Within r2SCAN+rVV10, Li2C8(CO3) (P-6) is found to have a unit cell volume (Z = 1) of 133.8 Å³. TbGa3 (Pm-3m) was studied in r2SCAN meta-GGA, where its unit cell volume equals 76.52 Å³ and its number of atoms in the cell equals 4. InGaAsSb (I-4m2) was studied in PET-OMat-S (machine-learned potential), where its unit cell volume (32 atoms) equals 957.5 Å³ and its volume per atom equals 29.92 Å³. hexagonal boron nitride was studied in GFN1-xTB (tight binding), where its unit cell volume (4 atoms) equals 37.26 Å³. Tl2TeCl6 (Fm-3m) was studied in DFT (PBE), where its unit cell volume (36 atoms) equals 1123 Å³. Within DFT (PBE), In4PAs3 (Cmmm) is found to have a unit cell volume of 370.2 Å³ and a number of atoms in the cell of 16. Within r2SCAN+rVV10, BeIn2S4 (P21/m) is found to have a unit cell volume of 295.0 Å³ and a number of atoms in the cell of 14. Within DFT (PBEsol), TiVO4 (Pmn21) is found to have a unit cell volume (12 atoms) of 130.4 Å³. Within r2SCAN meta-GGA, Ba12MgZn5 (Immm) is found to have a unit cell volume (Z = 2) of 1636 Å³. HfGeO4 (hafnium germanate) (R-3m) was studied in r2SCAN meta-GGA, where its unit cell volume (hexagonal axes, Z = 3) equals 177.4 Å³. Ni5O8 (R-3m) was studied in r2SCAN+U+rVV10, where its unit cell volume (hexagonal axes, Z = 3) equals 394.3 Å³ and its volume per atom equals 10.11 Å³. ZrCo3B2 (P6/mmm) was studied in MACE-MPA-0 (machine-learned potential), where its unit cell volume (6 atoms) equals 61.69 Å³ and its volume per atom equals 10.28 Å³. SnO2 (I4/m) was studied in SevenNet-0 (machine-learned potential), where its unit cell volume (Z = 8) equals 341.6 Å³. Within MACE-MPA-0 (machine-learned potential), YScTa2O8 (C2) is found to have a unit cell volume (24 atoms) of 288.0 Å³. W2GaC (Cm) was studied in HSEsol, where its unit cell volume (8 atoms) equals 102.9 Å³. B2 CoFe (Pm-3m) was studied in r2SCAN meta-GGA, where its unit cell volume equals 22.86 Å³ and its number of formula units Z equals 1.